With hybrid DFT (HSE06), we obtain for CoRh5 in #164 a net magnetic moment of 3.49 μB per formula unit.